Calculated properties

compound & space group & case & theory & remark & RPBE dissociative adsorption energy of N$_2$ (adjacent fragments) [eV] \\
\hline
MnGaGe & P4/nmm & (001) surface & RPBE & on (001), next to Ge and Mn & 2.63 \\